Calculated properties

r2SCAN with HSE06 band edges gives Se on P's site in Cu2P7 in C2/m (site 8j at 0.12 0.34 0.17, in the growth that favours it most) a formation energy ΔEf with the Fermi level at the center of the bandgap of 0.91 eV.
HSE06+D3(BJ) gives cyclooctasulfur monoxide (S8O) in No. 29 (at a pressure of 4 GPa) a computed band gap Eg of 2.98 eV.
DFT (r2SCAN) gives MgCrN2 in No. 194 a B0 of 211 GPa.
r2SCAN+SOC gives NbMoCu2Al4 in No. 21 an enthalpy of formation of -0.18 eV per atom.
DFT (r2SCAN) gives the S_As-V_Ga associate in gallium(III) arsenide (GaAs) a (0/1-) acceptor level above the valence band of 0.10 eV and a (1-/2-) double acceptor level above the valence band of 0.34 eV.
PET-OMAD-S (machine-learned potential) gives VPd2 in No. 71 a minimum optical phonon frequency ω_min at the Γ point (imaginary modes negative) of 138.1 cm-1.
DFT (r2SCAN) predicts that CeCoB4 in I4/mmm has an enthalpy of formation of -0.59 eV per atom.
r2SCAN+rVV10 gives (NH4)2SeBr6 in No. 225 a closest N–H contact distance of 1.03 Å and a closest Se–Br contact distance of 2.58 Å.
DFT (r2SCAN) predicts that Ba8In8O19 in No. 8 has a 46 component of the elastic stiffness tensor in Voigt notation of -1.8 GPa.
DFT (r2SCAN) gives Ca4N2S in No. 63 (T = 600 K) a phonon thermal conductivity (κph) of 2.2 W/mK, a lattice contribution to thermal conductivity in the isotopically pure limit of 2.2 W/mK, a phonon thermal conductivity for a grain size of 100 nm of 2.0 W/mK, a lattice component of thermal diffusivity of 1.1 mm²/s, a constant-volume heat capacity of 2.12 MJ/(m³ K) and an anharmonic linewidth/frequency (heat-capacity-weighted, %) of 5.9.
DFT (r2SCAN) gives CaY2Pd4Ga2 in No. 12 a number of electrons in occupied 4d states per Y atom of 1.9, a band center ε_4d − EF of occupied Y states of -2.43 eV, a number of electrons in occupied 4d states per Pd atom of 9.3, a band center ε_4d − EF of occupied Pd states of -3.44 eV, a number of electrons in occupied 4s states per Ga atom of 1.3 and a band center ε_4s − EF of occupied Ga states of -6.72 eV.
DFT (r2SCAN) gives Mg5Au6Sn in Cmmm an Au-5d N(EF) per eV per Au atom of 0.050, a Sn-5s N(EF) per eV per Sn atom of 0.088 and a Sn-5p N(EF) per eV per Sn atom of 0.39.